First-principles data

| compound | space group | system | method | result |
|---|---|---|---|---|
| TiIr | Cmmm | under biaxial strain of -0.75% in the (001) plane | MS2 | N(E) within ~0.2 eV of E_F 0.651 states/eV per atom; mean Fermi speed 3.680 10⁵ m/s |
| Ta2CN | P3m1 | -1% biaxial strain in the (0001) plane | GGA-PBEsol | N(E) within ~0.2 eV of E_F 0.583 states/eV per atom; mean Fermi speed 3.564 10⁵ m/s; total energy per atom referenced to zero strain 2.213 meV per atom; mean in-plane stress σ_∥ (positive = tensile) -2.671 GPa |
| Ni₂AgSb | Fm3̄m | - | HSE | N(E) within ~0.2 eV of E_F 0.365 states/eV per atom; mean Fermi speed 8.942 10⁵ m/s |
| VGe | Cm | P = 3 GPa | HSE | N(E) within ~0.2 eV of E_F 0.382 states/eV per atom |
| LaWO₄ | Cmmm | - | PBEsol+U | N(E) within ~0.2 eV of E_F 0.387 states/eV per atom |
| Hf4InB2P | P-6m2 | - | LDA (VWN) | N(E) within ~0.2 eV of E_F 0.526 states/eV per atom |
| NiFe₂Se₄ | C2/m | under biaxial strain of -2.25% in the (001) plane, other dimensions fixed | LDA | N(E) within ~0.2 eV of E_F 0.982 states/eV per atom; near-E_F spin polarization -40.44 %; largest local spin magnetic moment μ_spin 1.682 μB |
| La₂LuScGa₄ | P4/mmm | - | revTPSS | N(E) within ~0.2 eV of E_F 0.591 states/eV per atom |
| La₂PtAu | Pmc2₁ | - | OFR2 | N(E) within ~0.2 eV of E_F 0.826 states/eV per atom |
| rock-salt ZrN | Fm-3m | +2.25% shear strain between [001] and [110] | AM05 | N(E) within ~0.2 eV of E_F 0.318 states/eV per atom; mean Fermi speed 10.45 10⁵ m/s; total energy per atom referenced to zero strain 1.878 meV per atom; tangential stress 2.459 GPa |
| WPt₂Co | Cmcm | P = 6 GPa | GGA-PBEsol | N(E) within ~0.2 eV of E_F 0.892 states/eV per atom; near-E_F spin polarization -31.65 %; largest local spin magnetic moment μ_spin 0.380 μB; MAE per atom (> 0 for easy axis) -0.057 meV per atom; MAE per unit volume (positive for easy-axis anisotropy) -0.668 MJ/m³; orbital moment m_orb of the most strongly magnetic element 0.012 μB |
| 2H-tantalum disulphide | P6₃/mmc | +3% uniaxial strain parallel to [11̄00] | rVV10 | N(E) within ~0.2 eV of E_F 0.850 states/eV per atom; total energy per atom referenced to zero strain 8.958 meV per atom; stress along the uniaxial loading direction (positive for tension) 4.833 GPa |